Calculations on sodium gallium hydride (NaGaH4) (I4_1/a) with DFT-r2SCAN yield a mass density of 2.29 g cm⁻³ and a cohesive energy per atom of 2.37 eV atom⁻¹.
Calculations on potassium iron chloride (K3Fe2Cl9) (Cm) with r2SCAN+U yield a mass density of 2.22 g cm⁻³ and a decomposition energy ΔEd (compound minus competing phases) of 55 meV per atom.
In the lab, SmOF (phase not stated) shows a density of 7.17 g/cm³. With vdW-DF-cx, we obtain for SmOF (P63mc) a mass density of 7.69 g cm⁻³.
Calculations on Si2B2O7 (C2) with DFT-r2SCAN yield a mass density of 2.57 g cm⁻³, a decomposition energy ΔEd (compound minus competing phases) of 14 meV per atom and a cohesive energy per atom of 6.57 eV atom⁻¹.
Calculations on titanium tantalum hydride (TiTaH4) (I4_1/amd) with DFT-r2SCAN yield a mass density of 8.73 g cm⁻³, a decomposition energy ΔEd (compound minus competing phases) of 1 meV per atom, a cohesive energy per atom of 4.01 eV atom⁻¹ and a Fermi-level density of states of 0.30 per eV per atom.
With DFT-r2SCAN, we obtain for CsTi2O3F3 (I4_1) a mass density of 4.07 g cm⁻³, a decomposition energy ΔEd (compound minus competing phases) of -9 meV per atom and a cohesive energy per atom of 5.80 eV atom⁻¹.
In the lab, CuSbS2 (Pnma) shows a density of 4.959 g/cm³ (chalcostibite, natural mineral, specific gravity). Calculations on chalcostibite CuSbS2 with DFT-r2SCAN yield a mass density of 4.93 g cm⁻³ and a cohesive energy per atom of 3.41 eV atom⁻¹.
Calculations on KLiS2O7 (P1) with DFT-r2SCAN yield a mass density of 2.19 g cm⁻³, a decomposition energy ΔEd (compound minus competing phases) of 33 meV per atom and a cohesive energy per atom of 4.30 eV atom⁻¹.